Calculated properties

Within r2SCAN+rVV10, MgHgGeS4 [I-4] is found to have a net moment of 0.00 μB per formula unit.
Within HSE, germanium(IV) sulfide [P1] is found to have a total magnetic moment per formula unit of 0.00 μB.